Simulation summary

Q: What does PBEsol+DMFT give for a film, in (010) orientation, of FeCo₅ (approximately 10 Å thick, with Pt on the outermost Co sites)?
A: The largest lasting moment of a d shell in the paramagnet is 2.310 μB and the largest instantaneous moment of a d shell is 2.626 μB.

Q: What does r²SCAN give for paraguanajuatite (bismuth selenide)?
A: The net magnetic moment is 0.00 μB/atom.

Q: What does r²SCAN give for FeRh6Pd (Pmm2) (remark: not the ground state)?
A: The net magnetic moment is 0.65 μB/atom.

Q: What does r²SCAN give for LaAuSn₂ (P2₁/m, No. 11)?
A: The bulk modulus is 61 GPa.